{"compound": "ZrTaC2", "space_group": "#166", "method": "DFT-r2SCAN", "modulus of elasticity in shear [GPa]": 209, "Young's modulus [GPa]": 503, "Poisson ratio (ν)": 0.20, "mass density [g/cm³]": 10.3, "bulk modulus B [GPa]": 284, "universal anisotropy index A^U": 0.09}
{"compound": "Ru2GeAs", "space_group": "#26", "method": "DFT-r2SCAN", "modulus of elasticity in shear [GPa]": 100, "Young's modulus [GPa]": 257, "Poisson ratio (ν)": 0.29, "mass density [g/cm³]": 9.79, "bulk modulus B [GPa]": 198, "universal anisotropy index A^U": 0.15}
{"compound": "C16H12AgClN2O4S", "space_group": "P-1", "method": "r²SCAN+rVV10", "modulus of elasticity in shear [GPa]": 4.3, "Young's modulus [GPa]": 11.7, "Poisson ratio (ν)": 0.36, "mass density [g/cm³]": 1.96, "bulk modulus B [GPa]": 13.0, "universal anisotropy index A^U": 2.3}
{"compound": "TlCu2S2", "space_group": "#139", "method": "DFT-r2SCAN", "modulus of elasticity in shear [GPa]": 19.4, "Young's modulus [GPa]": 51.1, "Poisson ratio (ν)": 0.32, "mass density [g/cm³]": 6.83, "bulk modulus B [GPa]": 46.7, "universal anisotropy index A^U": 0.51}
{"compound": "BaBi2O6", "space_group": "#162", "method": "DFT-r2SCAN", "modulus of elasticity in shear [GPa]": 32.0, "Young's modulus [GPa]": 84.2, "Poisson ratio (ν)": 0.32, "mass density [g/cm³]": 6.87, "bulk modulus B [GPa]": 69.8, "universal anisotropy index A^U": 1.1}
{"compound": "Ba2Ag4Zn3In", "space_group": "#115", "method": "DFT-r2SCAN", "modulus of elasticity in shear [GPa]": 10.7, "Young's modulus [GPa]": 30.1, "Poisson ratio (ν)": 0.40, "mass density [g/cm³]": 6.98, "bulk modulus B [GPa]": 50.7, "universal anisotropy index A^U": 3.9}
{"compound": "NH4Zn4(NH3)(PO4)3", "space_group": "#2", "method": "DFT-r2SCAN", "modulus of elasticity in shear [GPa]": 19.4, "Young's modulus [GPa]": 49.2, "Poisson ratio (ν)": 0.27, "mass density [g/cm³]": 3.11, "bulk modulus B [GPa]": 34.7, "universal anisotropy index A^U": 0.46}
{"compound": "ullmannite-type IrSbSe", "space_group": "#198", "method": "DFT-r2SCAN", "modulus of elasticity in shear [GPa]": 90, "Young's modulus [GPa]": 223}